First-principles data

Hf2Cr3Mn (C2/m) was studied in r2SCAN meta-GGA, where its elastic tensor component C46 equals -0.2 GPa.

Fe₉Ge (C2/m) was studied in r2SCAN meta-GGA, where its elastic tensor component C46 equals -25.5 GPa.

Within r²SCAN+U, Ca2MnSbO6 (P21/m) is found to have an elastic tensor component C11 of 240 GPa, an elastic tensor component C12 of 88.4 GPa, an elastic tensor component C13 of 105 GPa, an elastic tensor component C22 of 299 GPa, an elastic tensor component C23 of 101 GPa and an elastic tensor component C33 of 272 GPa.

Within r2SCAN meta-GGA, Al(SO₄)F (C2/c) is found to have an elastic tensor component C44 of 37.3 GPa, an elastic tensor component C55 of 95.0 GPa, an elastic tensor component C66 of 57.8 GPa, an elastic tensor component C15 of 20.8 GPa, an elastic tensor component C25 of 12.1 GPa and an elastic tensor component C35 of -4.1 GPa.